Calculated properties

* La-Mg-Au-Al compound LaMgAu4Al2 (R-3m, #166): r²SCAN Im ε_inter at ħω = 3 eV 12, Im ε_inter at ħω = 5 eV 5.3
* Eu5(BO3)3Cl (C2221, #20): r²SCAN mean Eu Bader volume 18.4 Å³, mean B Bader volume 1.7 Å³, mean O Bader volume 15.1 Å³, mean Cl Bader volume 27.1 Å³
* AgTe2 (P63/mmc): r2SCAN+rVV10 volume-specific absorption cross-section σ_abs/V of a small sphere in H₂O (400–700 nm) 23 μm²/μm³, volume-specific absorption cross-section σ_abs/V of a small sphere in H₂O (700–1350 nm) 12 μm²/μm³
* Sc3Tl2InTe6 (scandium thallium indium telluride) (C2/m, #12): PET-OMat-S (machine-learned potential) formation energy -0.91 eV per atom
* Sr-Mg compound Sr5Mg3 (P4/mmm, #123): r²SCAN Im ε_inter at ħω = 3 eV 4.1, Im ε_inter at ħω = 5 eV 1.3
* ordered Ta3WSe0.5S0.5Te7 (Pm, #6): rev-vdW-DF2 formation energy -0.28 eV per atom
* ordered Cd0.25Zn0.75S (P-43m, #215), S self-interstitial: r2SCAN with HSE06 band edges number of unpaired electrons in the +2 charge state 0.00, number of unpaired electrons in the +1 charge state 1, number of unpaired electrons in the 0 charge state 0.00
* ordered Na2AuAs0.5P0.5 (Amm2, #38): r²SCAN average partial charge on sodium by Bader partitioning 0.82 e, average partial charge on gold by Bader partitioning -0.59 e, average partial charge on arsenic by Bader partitioning -1.08 e, average partial charge on phosphorus by Bader partitioning -1.04 e
* TlBiS2 (thallium bismuth sulfide) (R-3m, #166), interstitial H atom, under the most favorable growth conditions for the defect: r2SCAN+rVV10 with HSE06 band edges (remark: further charges may be stable) E_form at the VBM (q = +1) 0.91 eV, E_form at the VBM (q = -1) 2.47 eV
* ZnCr5S8 (I-4m2): r²SCAN u_rms of Zn along c at 298 K 0.094 angstrom, rms displacement of Zn perpendicular to c at 298 K 0.089 angstrom, u_rms of Cr along c at 298 K 0.088 angstrom, rms displacement of Cr perpendicular to c at 298 K 0.076 angstrom, u_rms of S along c at 298 K 0.082 angstrom, rms displacement of S perpendicular to c at 298 K 0.079 angstrom
* Sc2SbSe (Pnma, #62): r²SCAN volume-specific absorption cross-section σ_abs/V of a small sphere in H₂O (400–700 nm) 13 μm²/μm³, volume-specific absorption cross-section σ_abs/V of a small sphere in H₂O (700–1350 nm) 9.2 μm²/μm³
* LaAl(BO3)2 (R-3, #148), hole-type charge carriers: r2SCAN+SOC thermoelectric power (TEP) at 300 K with doping of 1e+18 per cubic centimetre 800 μV K⁻¹, thermoelectric power (TEP) at 300 K with doping of 1e+19 per cubic centimetre 602 μV K⁻¹, thermoelectric power (TEP) at 300 K with doping of 1e+20 per cubic centimetre 404 μV K⁻¹, thermoelectric power (TEP) at 300 K with doping of 1e+21 per cubic centimetre 209 μV K⁻¹
* Ca2PdAl3 (P63/mmc), (10-11) surface, ending in Al over Pd and, on the other side, ending in Ca over Ca and 2 Al: r²SCAN mean specific surface energy 1.11 J/m², directionally averaged mean tensile surface stress f 1.1 N/m
* NiPSe3 (C2/m, #12): r2SCAN+rVV10 Δa/a (%) per 1% ΔV/V 0.14, per cent change in b-axis length for a unit-cell volume change of 1 per cent 0.13, percent expansion of the c axis for 1% volume expansion 0.69
* RuP3 (ruthenium phosphide) (P-1, #2), Si-for-P substitution, lattice site 2i, frac. coords [0.16, 0.78, 0.34]: r2SCAN with HSE06 band edges (0/-) thermodynamic transition level above the valence band edge 0.04 eV, (0/-) thermodynamic transition level below the conduction band edge 1.89 eV
* Be3VN3 (beryllium vanadium nitride) (P-6m2, #187): r²SCAN average volume per atom 7.2 Å³/atom
* Ag2PdO2 (silver palladium oxide) (Immm, #71): r²SCAN bulk modulus 106 GPa
* CaCu6As2 (calcium copper arsenide) (P4/mmm, #123), (001)-oriented surface: r²SCAN work function φ 2.25 eV
* ordered Mg0.5Zn0.5SnAs2 (I-4, #82): r2SCAN+rVV10 ρ_calc 4.98 g/cc, energy relative to competing phases 8 meV/atom, E_coh 3.15 eV per atom
* Cs2IrI2Br4 (I4/mmm): HSE calculated band gap in one spin channel 2.26 eV
* Ti2PS2 (R-3m): r2SCAN+rVV10 electric field gradient Vzz at Ti -0.75 ×10²¹ V/m², asymmetry parameter η of the Ti EFG tensor 0.00, magnitude of CQ(Ti) 4.48 MHz, highest Ti NQR frequency 0.960 MHz, electric field gradient Vzz at P -1.68 ×10²¹ V/m², asymmetry parameter η of the P EFG tensor 0.00
* Fr2AgBiI6 (francium silver bismuth iodide) (Fm-3m, #225): r2SCAN+rVV10 shifted to the HSE06 gap long-wavelength limit of the optical refractive index n∞ 2.45, clamped-ion dielectric permittivity ε(∞) 6.01, index of refraction at 589 nm 2.93, direct absorption edge (α = 1 μm⁻¹) 2.38 eV, calculated onset–gap separation (E_onset − E_gap) 0.99 eV, direct absorption edge (α = 10 μm⁻¹) 2.49 eV
* CaIn2Ge2 (calcium indium germanide) (P-3m1, #164): GGA-PBEsol average volume per atom 24.4 Å³/atom
* RbScTe2 (rubidium scandium telluride) (P-3m1, #164): MS2 average volume per atom 34.4 Å³/atom